B₅₉H₄₁ glass (at.%, 1.820 g/cc) by r2SCAN+rVV10 (remark: a learned potential made the glass; the glass is under strong stress; this method failed its lab check; its conductivities tend to be low) -> k_AF (T = 100 K) 0.315 W m⁻¹ K⁻¹, k_AF (T = 150 K) 0.442 W m⁻¹ K⁻¹, k_AF (T = 200 K) 0.558 W m⁻¹ K⁻¹, k_AF (T = 250 K) 0.668 W m⁻¹ K⁻¹, k_AF (T = 400 K) 0.919 W m⁻¹ K⁻¹, k_AF (T = 500 K) 1.02 W m⁻¹ K⁻¹
yellow-phase CsSnI3 in Pnma by r2SCAN and r2SCAN+rVV10 -> optical dielectric constant 4.86, ionic dielectric constant ε_ion 15.7, refractive index n 2.20, birefringence 0.190, normal-incidence reflectivity from ε_∞ 0.141, electronic polarizability 29.1 Å³ per formula unit
tetragonal AgAs₂Ga₃Se₂ in P4̄m2 by r²SCAN -> 4d-projected electron count per Ag site in the occupied bands 9.9, occupied Ag 4d band center relative to the valence band maximum -3.48 eV, 4s-projected electron count per Ga site in the occupied bands 1.1, occupied Ga 4s band center relative to the valence band maximum -7.32 eV, 4p-projected electron count per Ga site in the occupied bands 1.8, 4s-projected electron count per As site in the occupied bands 1.4
triclinic Cs₈Mg₄(TeO₄)(SeO₄)₇·24H₂O in P1 by HSE06 -> calculated band-gap energy (incl. SOC) 5.49 eV
Sb4Se3Te3 in Immm, (100) surface, 8.5 Å film by r²SCAN -> surface energy γ 0.21 J m⁻²
tetragonal Cu₃Ge₄NiY₂ in P4̄m2 by r²SCAN -> ε_2^inter(0.5 eV) 65, ε_2^inter(0.75 eV) 38, ε_2^inter(1 eV) 25, ε_2^inter(1.25 eV) 19, ε_2^inter(1.5 eV) 19, ε_2^inter(2 eV) 16
orthorhombic Ca₂NNbO₃ in Cmc2₁ by r²SCAN -> 4d-projected electron count per Nb site in the occupied bands 2.7, occupied Nb 4d band center relative to the valence band maximum -3.05 eV, 2p-projected electron count per O site in the occupied bands 5.2, occupied O 2p band center relative to the valence band maximum -2.08 eV, 2p-projected electron count per N site in the occupied bands 4.2, occupied N 2p band center relative to the valence band maximum -1.34 eV
zircon-type hafnium silicate, vacancy-nitrogen pair (Va_O–N_O) by HSE06 -> metastable trap level E_t − E_v (-1/-2) 6.87 eV, metastable trap depth E_c − E_t (-1/-2) 0.37 eV, metastable trap level E_t − E_v (-2/-3) 6.59 eV, metastable trap depth E_c − E_t (-2/-3) 0.65 eV
monoclinic CaO₁₁P₂Ta₂ in C2/c, negative charge carriers (e⁻) by r2SCAN + spin-orbit coupling -> thermopower S with 1e+18 carriers/cm³ at 300 K -675 μV/K, thermopower S with 1e+19 carriers/cm³ at 300 K -477 μV/K, thermopower S with 1e+20 carriers/cm³ at 300 K -281 μV/K, thermopower S with 1e+21 carriers/cm³ at 300 K -96 μV/K
monoclinic Mg(ClO₄)₂ (magnesium perchlorate) in P2₁/c by r²SCAN -> Cl quadrupolar coupling magnitude 4.84 MHz, maximum chlorine nuclear quadrupole resonance (NQR) frequency 2.53 MHz
trigonal GdK₂Nb₂O₈Rb in P3̄m1 by r²SCAN -> site-resolved magnetic moment (Gd) 6.85 μB
CsAg2VSe3S in P1 by r²SCAN -> calculated E_g^dir 1.09 eV